Simulation summary

Calculations on WFeRu2 (P4/mmm, #123) with r²SCAN yield a tungsten 5d occupation number per atom of 4.8, an occupied W 5d band center relative to the Fermi level of -3.47 eV, an iron 3d occupation number per atom of 6.6, an occupied Fe 3d band center relative to the Fermi level of -2.86 eV, a ruthenium 4d occupation number per atom of 7.3 and an occupied Ru 4d band center relative to the Fermi level of -3.01 eV. With r²SCAN, we obtain for Sr2Pt6GeSi (C2/m) a silicon 3p occupation number per atom of 2.9 and an occupied Si 3p band center relative to the Fermi level of -4.31 eV. Calculations on Cm2AsSe (R-3m, #166) with r2SCAN+rVV10 yield a Cm 6d PDOS per atom integrated over occupied states of 2.1, a Cm 5f PDOS per atom integrated over occupied states of 7.1, a mean energy of the occupied curium 5f states measured from EF of -4.03 eV, an arsenic 4s occupation number per atom of 1.4, an occupied As 4s band center relative to the Fermi level of -11.11 eV and an arsenic 4p occupation number per atom of 3.7. With r²SCAN, we obtain for Nb5Co (Cmmm, #65) a niobium 4d occupation number per atom of 4.3, an occupied Nb 4d band center relative to the Fermi level of -1.90 eV, a cobalt 3d occupation number per atom of 7.7 and an occupied Co 3d band center relative to the Fermi level of -2.43 eV. Calculations on Sc6PtP2S3 (C2/m, #12) with r²SCAN yield a scandium 3d occupation number per atom of 1.9, an occupied Sc 3d band center relative to the Fermi level of -3.19 eV, a platinum 5d occupation number per atom of 9.0, an occupied Pt 5d band center relative to the Fermi level of -3.75 eV, a phosphorus 3p occupation number per atom of 4.1 and an occupied P 3p band center relative to the Fermi level of -3.36 eV. With r²SCAN, we obtain for Zr5Ga2Sn (I4/mcm, #140) a tin 5s occupation number per atom of 1.3, an occupied Sn 5s band center relative to the Fermi level of -8.00 eV, a tin 5p occupation number per atom of 3.1 and an occupied Sn 5p band center relative to the Fermi level of -2.66 eV. Calculations on CsPrP4O12 (P21, #4) with r²SCAN yield an oxygen 2p occupation number per atom of 5.0 and a DOS-weighted average of E − E_VBM over occupied O 2p states of -2.65 eV. With r²SCAN, we obtain for CaPtAl2 (R3m) a platinum 5d occupation number per atom of 9.1, an occupied Pt 5d band center relative to the Fermi level of -4.06 eV, an aluminum 3p occupation number per atom of 2.5 and an occupied Al 3p band center relative to the Fermi level of -3.05 eV.